Calculated properties

* ScTiN₂ [R3̄m]: r²SCAN average Sc Bader charge 1.79 e, average Ti Bader charge 1.91 e, average N Bader charge -1.85 e
* BaScPd₂Ga₂ [P3̄m1]: r²SCAN average Ba Bader charge 1.25 e, average Sc Bader charge 1.59 e, average Pd Bader charge -1.21 e, average Ga Bader charge -0.21 e
* Pd₂PtGa₂ [Cmc2₁]: r²SCAN average Pd Bader charge -0.35 e, average Pt Bader charge -0.74 e, average Ga Bader charge 0.72 e
* BaCePt₂As₂ [P3̄m1]: r²SCAN average Ba Bader charge 1.34 e, average Ce Bader charge 1.72 e, average Pt Bader charge -0.94 e, average As Bader charge -0.59 e
* Mg₂Pd₃Sn₂ [R3m]: r²SCAN average Mg Bader charge 1.60 e, average Pd Bader charge -1.14 e, average Sn Bader charge 0.11 e
* BC₂₀BrF₁₄ [P1̄]: r2SCAN+rVV10 average B Bader charge 1.99 e, average C Bader charge 0.40 e, average Br Bader charge -0.59 e, average F Bader charge -0.67 e
* Hf2PdZn3 [P6/mmm]: r²SCAN average Hf Bader charge 1.45 e, average Pd Bader charge -1.24 e, average Zn Bader charge -0.55 e
* TiPd2Zn [Pmmn]: r²SCAN average Ti Bader charge 1.51 e, average Pd Bader charge -0.83 e, average Zn Bader charge 0.16 e
* Sc₂Nb₄Ga₃C₃ [C2/c]: r²SCAN average Sc Bader charge 1.60 e, average Nb Bader charge 1.29 e, average Ga Bader charge -0.85 e, average C Bader charge -1.93 e
* Rh₂Ti₄S₉ [P3̄c1]: r²SCAN average Rh Bader charge 0.57 e, average Ti Bader charge 1.75 e, average S Bader charge -0.90 e
* Ta₅NbIr₂ [P4̄m2]: r²SCAN average Ta Bader charge 0.77 e, average Nb Bader charge 0.80 e, average Ir Bader charge -2.33 e
* TlIn₂PuCl₆ [P2₁/c]: r2SCAN+U average Tl Bader charge 0.78 e, average In Bader charge 0.81 e, average Pu Bader charge 2.06 e, average Cl Bader charge -0.74 e
* CaAgSn [Imm2]: r²SCAN average Ca Bader charge 1.39 e, average Ag Bader charge -0.67 e, average Sn Bader charge -0.72 e
* RaNiIO6 [P312]: r²SCAN average Ra Bader charge 1.75 e, average Ni Bader charge 1.47 e, average I Bader charge 3.58 e, average O Bader charge -1.13 e
* LaRh₄Cu [P6̄m2]: r²SCAN average La Bader charge 1.62 e, average Rh Bader charge -0.40 e, average Cu Bader charge -0.01 e
* Ca₂GaAl₃ [R3̄m]: r²SCAN average Ca Bader charge 1.27 e, average Ga Bader charge -1.34 e, average Al Bader charge -0.40 e
* Pd₅AlP [P4/mmm]: r²SCAN average Pd Bader charge -0.35 e, average Al Bader charge 1.72 e, average P Bader charge 0.03 e
* MoNi₁₂Zn₃ [P4/mmm]: r²SCAN average Mo Bader charge 0.80 e, average Ni Bader charge -0.14 e, average Zn Bader charge 0.31 e
* Fe₂Co₃ [R3̄m]: r²SCAN average Fe Bader charge 0.22 e, average Co Bader charge -0.15 e
* Y₆RhSe₅ [C2/m]: r²SCAN average Y Bader charge 1.73 e, average Rh Bader charge -2.65 e, average Se Bader charge -1.54 e
* CrVS3 [R-3]: r²SCAN average Cr Bader charge 1.39 e, average V Bader charge 1.54 e, average S Bader charge -0.98 e
* CaH₂P₂O₇ (calcium dihydrogen pyrophosphate) [C2/c]: r²SCAN average Ca Bader charge 1.69 e, average H Bader charge 0.67 e, average P Bader charge 3.88 e, average O Bader charge -1.54 e
* CuNiCoSe₄ [Imma]: r²SCAN average Cu Bader charge 0.45 e, average Ni Bader charge 0.53 e, average Co Bader charge 0.60 e, average Se Bader charge -0.40 e
* Ba₃CeRu₂O₉ [P6₃/mmc]: r²SCAN average Ba Bader charge 1.61 e, average Ce Bader charge 2.27 e, average Ru Bader charge 1.78 e, average O Bader charge -1.18 e